| Formula | Symmetry | System | experiment | Method | Remark | Result |
|---|---|---|---|---|---|---|
| SnS | P213, no. 198 | temperature: 300, bands: hse06, carriers: holes, doping: 19 | - | phonons at Γ and the response to a field (r2SCAN+rVV10) | - | static permittivity, as AMSET was given it 20.0; polar phonon's effective energy 31 meV |
| Ba2PtAgN | P4/mmm | - | - | r2SCAN+rVV10 | - | mean Bader charge (Ba) 1.24 e; mean Bader charge (Pt) -0.33 e; mean Bader charge (Ag) -0.92 e; mean Bader charge (N) -1.24 e |
| Co2NiIr3 | P-62m, no. 189 | (21-30) slab | - | r2SCAN | - | surface energy 2.62 J/m2 |
| ZrSn2O6 | Cmmm | - | - | DD-RSH-CAM with spin-orbit coupling | - | theoretical band gap 4.55 eV |
| orthorhombic LaScO3 | - | +2.4% uniaxial strain along [010], other dimensions held | unstrained LaScO3 (Pnma): static permittivity = 30 (298 K) | r2SCAN | - | static dielectric constant 33.3 |
| Ba8Pd2PtAu | P2/m, no. 10 | - | - | r2SCAN | metallic, and in good metals electrons carry most of the heat | bulk over shear modulus 2.42; longitudinal sound speed 2.47 km/s; transverse sound speed 1.27 km/s; mean sound speed 1.42 km/s; Debye temperature 119 K; minimum lattice thermal conductivity 0.22 W/(m K) |
| Pd5Au5In2 | C2/m | - | - | r2SCAN | - | permittivity at 633 nm (ε1) -8.6; permittivity at 633 nm (ε2) 14 |
| HfSe | P-6m2, no. 187 | - | - | r2SCAN | - | permittivity at 633 nm (ε1) 9.0; permittivity at 633 nm (ε2) 20 |
| CsBaVSe4 | P21/m, no. 11 | - | - | r2SCAN+rVV10 | - | distance to the next valence band 0.09 eV |
| MgCoNi2C | P4/mmm, no. 123 | V_Ni^× defect, 30-atom cell | - | HSE06 | - | density of states within about 0.4 eV of the Fermi level 0.289 states/eV per atom |
| layered perovskite Pr2Ti2O7 | - | - | - | r2SCAN | - | elastic constant (C44) 50.5 GPa; elastic constant (C55) 81.6 GPa; elastic constant (C66) 124 GPa; elastic constant (C15) 1.0 GPa; elastic constant (C25) 1.0 GPa; elastic constant (C35) 0.0 GPa |
| Cd4Te3Se | R3m | interstitial Se, in the growth that favours it most | - | r2SCAN+rVV10 with HSE06 band edges | further charges may be stable | formation energy with Fermi level in mid gap 1.41 eV |
| La12Fe6Ga | Im-3, no. 204 | - | - | r2SCAN | - | density 6.40 g/cm³ |
| Nb15Co | Cmmm | - | - | HSE06 | - | density of states within about 0.4 eV of the Fermi level 0.961 states/eV per atom |
| V5W4Pd | P4/mmm, no. 123 | - | - | r2SCAN | metallic, and in good metals electrons carry most of the heat | bulk over shear modulus 3.29; longitudinal sound speed 5.14 km/s; transverse sound speed 2.39 km/s; mean sound speed 2.69 km/s; Debye temperature 329 K; minimum lattice thermal conductivity 0.93 W/(m K) |
| LaYIn2Se4 | P2/m, no. 10 | - | - | r2SCAN+rVV10 and r2SCAN | - | electron Frohlich coupling 2.17; electron polaron binding 40 meV; electron polaron mass 1.1 m_e; hole Frohlich coupling 1.29; hole polaron binding 24 meV; hole polaron mass 0.33 m_e |
| karrooite (MgTi2O5) | - | - | bulk modulus = 158 GPa (karrooite, pseudobrookite type, disordered cations, isothermal, K' fixed at 4, high-pressure X-ray diffraction) | B3LYP | - | bulk modulus 173 GPa |
| Ru2NiAl3 | P4/mmm, no. 123 | - | - | PBEsol | - | reflectance at 589 nm 45.17 %; refractive index at 589 nm 2.404; extinction coefficient at 589 nm 2.439; refractive index at 193 nm 2.461; extinction coefficient at 193 nm 1.597 |
| aluminum(111)/magnesium aluminate (111) interface, lattice match 3 | - | - | - | r2SCAN+rVV10 with HSE06 band edges | this method failed a lab check: a barrier's change between two metals on one substrate | electron barrier 2.46 eV; hole barrier 4.81 eV |
| Hf3Ni2Cu | Cmmm, no. 65 | - | - | r2SCAN | - | unscreened plasma energy of free electrons 4.85 eV; least unscreened plasma energy over polarisations 4.52 eV; lowest plasmon 15.68 eV; plasmonic quality −ε1/ε2 at 633 nm 0.15; sunlight absorbed by an opaque piece 40 %; daylight through a 10 nm film 36 % |
| Zr2TiRh5 | Pbam | - | - | r2SCAN | - | wavelength (dip in reflectance) 480 nm; reflectance (dip in reflectance) 50 % |
| Ba2ZnIn2 | C2/m, no. 12 | - | - | r2SCAN | - | colour CIELAB (L*) 76; colour CIELAB (a*) -1; colour CIELAB (b*) -2; colour CIELAB (C*) 3 |
| MnCo2Sn | Fm-3m | +3% uniaxial strain along [110], other dimensions held | unstrained MnCo2Sn (L2_1, Fm-3m): ordered moment = 4 μB (for Mn) | PBEsol | - | density of states within about 0.2 eV of the Fermi level 0.351 states/eV per atom; mean Fermi velocity 5.130 10⁵ m/s; spin polarisation near the Fermi level 75.21 %; largest spin moment on one atom 3.170 μB; magnetocrystalline anisotropy (positive for an easy axis) 0.010 meV/atom; magnetocrystalline anisotropy per volume (positive for an easy axis) 0.117 MJ/m³ |
| RbYCoCl6 | C2, no. 5 | - | - | r2SCAN+U+rVV10 | - | hole mass (along b) 6.3 m_e; hole mass (at 4° from a) 8.3 m_e; hole mass (at 4° from the normal to the ab plane) 24 m_e |
| AgCuS | Cmcm, no. 63 | Cd_Ag defect, in the growth that favours it most | - | r2SCAN with HSE06 band edges | - | formation energy with Fermi level in mid gap 1.57 eV |
| Al2AmSe4 | Cccm, no. 66 | - | - | r2SCAN+rVV10 | - | site moments (Am) 6.68 μB |
| Ti4O7 | P1, no. 1 | - | - | r2SCAN+U | - | electron mass (at 9° from b) 4.7 m_e; electron mass (at 23° from the normal to the bc plane) 15 m_e; electron mass (at 15° from the normal to the ab plane) 26 m_e |
| Ca3Ag4Ge4 | Immm, no. 71 | - | - | r2SCAN | metallic, and in good metals electrons carry most of the heat | bulk over shear modulus 1.79; longitudinal sound speed 4.42 km/s; transverse sound speed 2.50 km/s; mean sound speed 2.78 km/s; Debye temperature 301 K; minimum lattice thermal conductivity 0.69 W/(m K) |
| Ba3InCl3F6 | P63/m, no. 176 | (10-10) slab, Cl termination above Ba and 2 F | - | r2SCAN | - | tensile surface stress averaged over directions 0.5 N/m |
| Ba2Zr7O16 | R-3, no. 148 | Mn_Zr defect, site 3a at 0 0 0 | - | r2SCAN with HSE06 band edges | - | unpaired electrons (charge +3) 2; unpaired electrons (charge 0) 3; unpaired electrons (charge -1) 4; unpaired electrons (charge -2) 5 |
| Ti2NbN3 | Immm | W substituting for Ti, under -2% of biaxial strain in the (010) plane, 25% W | - | r2SCAN | - | density of states within about 0.4 eV of the Fermi level 0.359 states/eV per atom |
| C17H13F4NO | P-1, no. 2 | - | - | r2SCAN+rVV10 | - | electron mass (at 8° from [1−10]) 13 m_e; electron mass (at 21° from [110]) 22 m_e |